Calculated properties

Calculations on ordered HgTe0.5Se0.5 (Pmn2_1) with r2SCAN+rVV10 yield a unit cell volume of 238.3 Å³ and a number of atoms in the cell of 8.
With PBEsol, we obtain for BaCaTi2O6 (P4/mmm) a unit cell volume of 119.4 Å³ and a number of formula units Z of 1.